D019 YAl3 (P63/mmc), (0001) surface, ending in YAl3 over YAl3; r2SCAN meta-GGA; mean in-plane tensile surface stress 1.8 N/m
BaSrLa$_2$Ir (P4/mmm); r2SCAN meta-GGA; NN La–Ir separation 2.84 Å; NN Sr–Ir separation 3.16 Å; NN Ba–Sr separation 4.02 Å
MgSn(PO4)2 (C2/m), at 300 K; r2SCAN meta-GGA; a-axis phonon thermal conductivity κ$_{ph}$ 8.3 W/mK; κ$_{lat}$ (b axis) 11 W/mK; c-axis phonon thermal conductivity k$_{ph}$ 5.3 W/mK
La2MgSb4 (P-4m2); r2SCAN+rVV10; average volume per atom 30.6 Å3/atom